Q: What does r²SCAN+rVV10 give for Mg2TeS (No. 160)?
A: The formation energy is -1.27 eV/atom.

Task: estimate the r²SCAN result for a (110)-oriented surface of Zr8ON2 (No. 12) (outermost layer a half-occupied layer of O, subsurface Zr).
Answer: outer atoms move out from slab middle (O) -0.20 Å

Q: What does r²SCAN give for Au2GeS3 (No. 44) (remark: doubtful: it includes the strain energy of another functional's geometry)?
A: The formation energy is -0.05 eV/atom.

Q: What does r²SCAN+rVV10 with HSE06 band edges give for cubic cadmium sulfide (100) covered by tetragonal Rb2HgO2 (001)?
A: The valence offset (film less substrate) is -0.28 eV and the conduction offset (film less substrate) is 1.00 eV.

Task: estimate the r²SCAN+D3(BJ)-ATM result for C22H14N2 (P21/c) (at 3 GPa).
Answer: calculated band gap 2.10 eV

Task: estimate the perturbation theory (r²SCAN) result for CuCdAlS3 (Cm).
Answer: electronic permittivity, as AMSET was given it 6.1

Task: estimate the GW (G0W0@r²SCAN) result for LaSiBO5 stillwellite (No. 144).
Answer: quasiparticle weight at valence top 0.81 and quasiparticle weight at conduction bottom 0.85

Task: estimate the r²SCAN result for C14H11NO3S (No. 2).
Answer: r2SCAN gap without the coupling 2.61 eV